Task: estimate the r²SCAN result for Gd2SiO5 in C2/c (at 300 K).
Answer: cubic-to-harmonic force ratio in percent at classical thermal displacements 14, four-phonon share of heat-carrying phonon scattering in per cent 10 and coherence contribution to lattice thermal conductivity in percent 12

Task: estimate the HSE result for Ba3 Ge1 S5 in Pnma, #62.
Answer: computed bandgap energy 3.22 eV
As measured, it has a band gap of 3.0 eV (orthorhombic, single crystal).

Task: estimate the SevenNet-l3i5 (machine-learned potential) result for Cu6 Lu1 N8 in Fm-3m, #225.
Answer: cell volume per atom 13.5 Å³/atom

Q: What does r²SCAN give for Sc2TiGaN in P4/mmm?
A: The G is 90.0 GPa, the Young's modulus E is 219 GPa, the lateral contraction ratio ν is 0.22, the mass per unit volume is 4.68 g/cm^3, the inverse volume compressibility is 127 GPa and the universal anisotropy index (5G_V/GR + KV/KR − 6) is 0.11.

Task: estimate the r²SCAN result for LaZn4Ga2 in Cmmm.
Answer: elastic tensor component C11 138 GPa, elastic tensor component C12 66.8 GPa, elastic tensor component C13 38.9 GPa, elastic tensor component C22 109 GPa, elastic tensor component C23 63.2 GPa and elastic tensor component C33 141 GPa

Task: estimate the r²SCAN+rVV10 result for P21/m HfSe3 (001) on a F-43m BAs (110) substrate.
Answer: W_sep 0.455 J/m2, minimum distance across the interface d_min 2.03 angstrom and potential step due to the interface dipole 0.00331 eV

Q: What does r²SCAN give for Mg2 O4 Si1 in P-3m1, #164?
A: The principal component of the electric field gradient at the silicon site is -1.99 ×10²¹ V/m² and the η of the EFG at Si is 0.00.

Task: estimate the r²SCAN+SOC result for hole carriers in ordered Mg0.5Cd0.5S in R3m, #160.
Answer: Seebeck coefficient α for a doping density of 1e+18/cm³ at 600 K 692 μV/K, Seebeck coefficient α for a doping density of 1e+19/cm³ at 600 K 494 μV/K, Seebeck coefficient α for a doping density of 1e+20/cm³ at 600 K 299 μV/K and Seebeck coefficient α for a doping density of 1e+21/cm³ at 600 K 122 μV/K

Task: estimate the the learned potential PET-MAD, at its own relaxed structure and not DFT's result for Mg3 N2 in R-3c, #167.
Answer: volume V after geometry optimisation with a machine-learned force field 11.99 Å³/atom, E_f (MLIP energies, MLIP-relaxed geometries) -0.863 eV per atom and MLIP energy above competing phases (MLIP-relaxed structures) 61 meV atom⁻¹
When Mg3 N2 (Ia-3) is measured, the formation enthalpy is -115 kcal/mol (298 K).

Task: estimate the r²SCAN+rVV10 shifted to the HSE06 gap result for Ce1 K2 Mg1 Se4 in P2/m, #10.
Answer: zero-frequency electronic refractive index 2.34, ε_inf 5.48, refractive index n (λ = 589 nm) 2.66, birefringence Δn at long wavelengths 0.255, Δn(589 nm) 0.476 and direct optical absorption onset E_onset at 1 μm⁻¹ 2.29 eV

Task: estimate the r²SCAN result for Rb4Hg3F10 in I4/mmm.
Answer: energy above hull (E_hull) 6 meV atom⁻¹, cohesive energy 3.03 eV per atom, mass per unit volume 5.71 g/cm^3 and formation enthalpy with spin-orbit coupling -2.244 eV per atom

Task: estimate the r²SCAN+rVV10 result for Cu1 Sc5 Te8 in F-43m, #216 (at a temperature of 300 K).
Answer: wavenumber below which modes carry 50% of the heat in a polycrystal with 100 nm grains 35 cm-1 and wavenumber below which modes carry 90% of the heat in a polycrystal with 100 nm grains 83 cm-1